DFT (r2SCAN) run on tetragonal Ca2Ge2InRh5 (space group P4/mbm, tetragonal) finished: R at λ = 450 nm = 45 %, R at λ = 550 nm = 55 %, R at λ = 633 nm = 58 %, R at λ = 650 nm = 58 %
DFT (r2SCAN) run on trigonal Al8Y3Zr (space group P3m1, trigonal) finished: R at λ = 450 nm = 55 %, R at λ = 550 nm = 55 %, R at λ = 633 nm = 56 %, R at λ = 650 nm = 56 %
DFT (r2SCAN) run on orthorhombic CuPtZn (space group Imm2, orthorhombic) finished: R at λ = 450 nm = 54 %, R at λ = 550 nm = 59 %, R at λ = 633 nm = 63 %, R at λ = 650 nm = 63 %
DFT (r2SCAN) run on orthorhombic AsOY (space group Imm2, orthorhombic) finished: R at λ = 450 nm = 43 %, R at λ = 550 nm = 51 %, R at λ = 633 nm = 46 %, R at λ = 650 nm = 44 %
DFT (r2SCAN) run on orthorhombic In2Sc (space group Pnma, orthorhombic) finished: R at λ = 450 nm = 54 %, R at λ = 550 nm = 56 %, R at λ = 633 nm = 56 %, R at λ = 650 nm = 56 %
DFT (r2SCAN) run on tetragonal Ga2LaPdPt (space group P4/nmm, tetragonal) finished: R at λ = 450 nm = 45 %, R at λ = 550 nm = 53 %, R at λ = 633 nm = 62 %, R at λ = 650 nm = 63 %
DFT (r2SCAN) run on TiRhZn2 (space group F-43m) finished: R at λ = 450 nm = 57 %, R at λ = 550 nm = 50 %, R at λ = 633 nm = 58 %, R at λ = 650 nm = 58 %
DFT (r2SCAN) run on VCrNiPt (space group Pmmm) finished: R at λ = 450 nm = 63 %, R at λ = 550 nm = 62 %, R at λ = 633 nm = 60 %, R at λ = 650 nm = 59 %